DFT results

1. La8SiGeP4Se2 in P-1: PET-MAD-S 1.6 (machine-learned potential) cell volume per atom 28.5 Å³/atom
2. Na2KRbBr4 in P2/m: r2SCAN+rVV10 magnitude of the K quadrupole coupling constant 1.50 MHz, maximum potassium nuclear quadrupole resonance (NQR) frequency 0.759 MHz